Calculated properties

Rh2Cu (P-3m1) by r2SCAN meta-GGA → formation energy 0.05 eV/atom
Er2CuB4O10 (P2_1/c, #14) by r2SCAN meta-GGA → formation energy -2.87 eV/atom
Ga3Al2As3PSb (C2, #5) by HSE06 hybrid DFT → formation energy -0.46 eV/atom
Ti4InC2S (P-6m2, #187) by SevenNet-l3i5 (machine-learned potential) → formation energy -1.04 eV/atom
vanadium(IV) selenide (R3m, #160) by r²SCAN+rVV10 → formation energy -0.85 eV/atom
Co-Cu-Al compound Co3CuAl4 (P2/m, #10) by LAK (remark: doubtful: it includes the strain energy of another functional's geometry) → formation energy -0.23 eV/atom
Sc-Pd-Al compound Sc6Pd7Al16 (Fm-3m, #225) by r2SCAN meta-GGA → formation energy -0.77 eV/atom
Sc3SiC (Pm-3m) by DFT-LDA → formation energy -0.80 eV/atom
ScZr4 (I4/m) by r2SCAN meta-GGA → formation energy 0.06 eV/atom
SOI2 (P2_1/m, #11) by PBEsol+D3(BJ) → formation energy -0.66 eV/atom
Tl2SnH5F (I4mm) by DFT-LDA → formation energy -0.15 eV/atom
InSnS3 (P-31m) by HSE06+D3(BJ) → formation energy -0.55 eV/atom
Co-Pt-Ni compound CoPtNi2 (I-4m2, #119) by HSE06 hybrid DFT (remark: doubtful: it includes the strain energy of another functional's geometry) → formation energy -0.28 eV/atom
Ir-Ni-Cu-Al compound IrNiCuAl (F-43m, #216) by DFT (PBEsol) → formation energy -0.38 eV/atom
Au6SnGe2 (C2/m) by r2SCAN meta-GGA → formation energy 0.05 eV/atom
ordered Ge0.5Si0.5O2 (I-4, #82) by r2SCAN meta-GGA → formation energy -2.37 eV/atom
yttrium rhodium platinum germanide Y2Rh3PtGe4 (P-4m2, #115) by r2SCAN meta-GGA → formation energy -0.91 eV/atom
Zr-Cr-Mn-Fe compound Zr4Cr4MnFe3 (Amm2, #38) by r2SCAN meta-GGA → formation energy 0.01 eV/atom
Mg-Co compound Mg3Co2 (P4_132, #213) by r2SCAN meta-GGA → formation energy 0.10 eV/atom
strontium cadmium oxide SrCd3O4 (Cmmm, #65) by r2SCAN meta-GGA → formation energy -1.67 eV/atom
Er-Zn compound ErZn5 (P6/mmm, #191) by BEEF-vdW (remark: doubtful: it includes the strain energy of another functional's geometry) → formation energy -0.23 eV/atom
NbV2S5Se (P3m1, #156) by r²SCAN+rVV10 → formation energy -1.09 eV/atom
C16H13NO3 (P21) by r²SCAN+rVV10 → formation energy -0.19 eV/atom
CeMgInBr6 (P-31c) by r²SCAN+U → formation energy -1.70 eV/atom